First-principles data

compound & space group & theory & remark & result \\
\hline
SnGeS2 & Pmc21 & rev-vdW-DF2 & - & magnetic moment per formula unit 0.00 μB \\
Ti2VO6 & Pnnm & r²SCAN & other calculations of this phase find no net moment & total magnetic moment per formula unit 1.00 μB \\
RbGaSb2 & P42/ncm & r2SCAN+rVV10 & - & magnetic moment 0.00 μB per formula unit \\
SnV₂I₆ & R3m & r2SCAN+rVV10 & - & total magnetic moment per formula unit 6.00 μB \\
Cs₂FeSnBr₆ & Immm & r2SCAN+U+rVV10 & - & net magnetic moment 0.00 μB per formula unit \\
V₃Mn₂Co & P4/mmm & PBEsol & - & total spin moment 1.51 μB/formula unit \\
Cs₂K₂Ge₂Ta₂Si₂O₁₅ & C2 & r²SCAN & - & magnetic moment per formula unit 0.00 μB \\
Rb4BaCdO4 & Cmc21 & r²SCAN & - & magnetic moment 0.00 μB per formula unit \\
ZnMnFe4O8 & Cm & r2SCAN+U & the magnetic order is undecided & net moment per formula unit 15.00 μB \\
Zr2Fe21B6 & Fm-3m & r²SCAN & - & magnetic moment per formula unit 49.18 μB \\
RbSrLa(PO₄)₂ & P6₄ & r²SCAN & - & magnetic moment per formula unit 0.00 μB \\
KBeF₃ & Cmc2₁ & r2SCAN+rVV10 & - & total magnetic moment per formula unit 0.00 μB \\